DFT-PBEsol predicts that W7Ta (Im-3m, cubic) has a conventional cell volume of 254.0 Å³, a number of atoms in the cell of 16 and a volume per atom of 15.88 Å³.

DFT-r2SCAN gives Lu2BaS4 (Fd-3m, cubic) a volume of the conventional unit cell (Z = 8) of 1603 Å³.

DFT-r2SCAN gives SrPtAl (Pbcm) a volume of the conventional unit cell (12 atoms) of 274.9 Å³ and a volume per atom of 22.91 Å³.

r2SCAN0 gives Th7Rh3 (P63mc) a volume of the conventional unit cell (20 atoms) of 545.8 Å³.

MACE-MPA-0 (machine-learned potential) gives Ga6C3N2 (R-3m, rhombohedral) a volume of the unit cell (hexagonal axes) of 397.9 Å³ and a number of atoms in the cell of 33.

DFT-PBE gives Na2ClF (P4/mmm, tetragonal) a cell volume V of 74.92 Å³ and a number of atoms in the cell of 4.

DFT-r2SCAN gives Li3Ce2NpS6 (C2/m) a volume of the unit cell (Z = 2) of 535.4 Å³.

DFT-r2SCAN gives aluminum chloride (Fddd, orthorhombic) a unit cell volume (Z = 16) of 1431 Å³ and a volume per atom of 22.36 Å³.

MACE-MPA-0 (machine-learned potential) predicts that lanthanum aluminate (P3m1, trigonal) (remark: doubtful: it relaxed to a cell whose proportions differ from the given one's by over 8%) has a unit cell volume (5 atoms) of 69.19 Å³.

PET-OMAD-S (machine-learned potential) predicts that Co3Ti3Ge2Si (P-6, hexagonal) has a unit cell volume of 117.2 Å³ and a number of atoms in the cell of 9.

DFT-r2SCAN gives InAlSr6O2 (Fm-3m, cubic) a unit cell volume of 1118 Å³ and a number of formula units Z of 4.

DFT-r2SCAN predicts that Nb12RuBi3O36 (P1, triclinic) has a cell volume (Z = 1) of 665.1 Å³ and a volume per atom of 12.79 Å³.

r2SCAN+rVV10 predicts that SnZn2GeN4 (Pmn2_1, orthorhombic) has a volume of the conventional unit cell of 196.5 Å³ and a number of atoms in the cell of 16.

DFT-r2SCAN predicts that Sc4N3Br (P6_3/mmc, hexagonal) has a unit cell volume of 217.6 Å³ and a number of formula units Z of 2.

DFT-PBEsol predicts that delafossite silver gallium oxide (R-3m, rhombohedral) has a unit-cell volume (hexagonal axes) of 142.9 Å³ and a number of formula units Z of 3.

DFT-r2SCAN gives Sn2GeSe3 (P-3m1, trigonal) a cell volume V of 151.6 Å³ and a number of formula units Z of 1.

BEEF-vdW predicts that SnZn2SiAs3P (P1, triclinic) has a unit cell volume of 190.3 Å³ and a number of formula units Z of 1.

PET-OMAD-S (machine-learned potential) predicts that MoBaSe4 (I4_1/a, tetragonal) has a cell volume of 730.8 Å³ and a number of atoms in the cell of 24.

MACE-MPA-0 (machine-learned potential) gives ZnCd4O5 (I4/m, tetragonal) a cell volume V of 258.2 Å³ and a number of formula units Z of 2.

DFT-PBEsol gives HfRh3B (Pm-3m) a unit-cell volume of 67.85 Å³ and a number of formula units Z of 1.

PET-MAD-S 1.6 (machine-learned potential) gives CdK2CsF5 (Immm, orthorhombic) a conventional cell volume (18 atoms) of 349.6 Å³.

MACE-MPA-0 (machine-learned potential) gives HgSnBi (I4mm) a unit-cell volume (6 atoms) of 175.8 Å³.

DFT-r2SCAN predicts that NiMgH4 (Cmcm, orthorhombic) has a volume of the unit cell (24 atoms) of 174.0 Å³.

DFT-HSE06 gives AgLuSe2 (P3m1, trigonal) a cell volume of 103.4 Å³ and a number of atoms in the cell of 4.